Calculated properties

Within r2SCAN and PBEsol+U, MnIn2AlS6 (C2/c) is found to have a max. polar LO freq. of 391 cm^-1.